ordered KLiTe0.5S0.5 (Imma) by HSEsol (remark: doubtful: it includes the strain energy of another functional's geometry) -> energy of mixing from KLiTe and KLiS in the P4/nmm structure 30.02 meV/atom